DFT results

* Bi2SSe2 in Pnma: DFT-PBEsol volume 26.1 Å³ per atom
* Y-Ir-Au compound Y₆Ir₅Au in Cmmm: DFT-r2SCAN volume 20.4 Å³ per atom
* Sc-Mn-Pd compound Sc₅MnPd₄ in P4/mmm: r²SCAN+rVV10 volume 17.9 Å³ per atom
* Ge₃Si₂C in P3m1, biaxial ε∥ = +2.4%, (11-20) plane: r²SCAN+SOC volume 18.8 Å³ per atom
* La-Ir-Au compound La₂IrAu in P2₁/m: DFT-r2SCAN volume 26.1 Å³ per atom
* LaCu11Al in C2/m: DFT-r2SCAN volume 13.6 Å³ per atom
* Sb3PoBr7 in Cm: r²SCAN+rVV10 volume 34.2 Å³ per atom
* Cs3NaZn2F9 in P-3m1: DFT-r2SCAN volume 15.9 Å³ per atom
* In₃GaAs₂P₂ in Pmm2: MACE-MPA-0 (machine-learned potential) volume 26.7 Å³ per atom
* Al₂PSb in C2/m: DFT-HSE06 volume 19.4 Å³ per atom
* lead mercury zinc telluride (PbHg₂ZnTe₄) in R3m: DFT-r2SCAN volume 36.4 Å³ per atom
* yttrium scandium indium nitride (YScIn₂N₄) in I4/mmm: DFT-HSE06 volume 12.8 Å³ per atom